DFT results

Formula & Symmetry & System & Method & Remark & Result \\
\hline
La2Y3Si4 & #14 & - & r²SCAN & - & TMF 67 K; Curie–Weiss temperature 66 K; magnon band width 215 meV \\
Al2Mo3O12 & #60 & H in an interstitial position (H_i) & r2SCAN with HSE06 band edges & - & (+1/0) CTL above the VBM 3.85 eV; (+1/0) CTL below the CBM 1.44 eV; (0/-1) CTL above the VBM 4.78 eV; (0/-1) CTL below the CBM 0.50 eV \\
spinel ZnAl2Se4 & - & - & r²SCAN & - & net magnetization 0.00 μ_B/atom \\
Tl2CuCoO4 & #70 & - & r2SCAN+U+rVV10 & - & hull distance 242 meV/atom; calculated density 6.43 g/cm³; heat of formation with spin-orbit effects included -0.671 eV/atom \\
ZnBeSe2 & Pna21 & (010) surface, ending in Se over ZnBe, pattern: 1 of 2 that end so & r²SCAN & - & outward displacement of the outermost Se atoms relative to the slab centre 0.12 Å \\
Sc2GeTe & R-3m & - & HSE06 & - & calculated fundamental gap including spin–orbit effects 0.00 eV \\
Mn2CuGe & #123 & - & r²SCAN & - & net magnetization 0.00 μ_B/atom \\
Zr2Ir3In2 & #166 & neutral Ir-site vacancy (V_Ir) (11-fold site), 28-atom simulation cell, with respect to the elemental phases & LDA & doubtful: it includes the strain energy of another functional's geometry & formation energy E_f 2.20 eV \\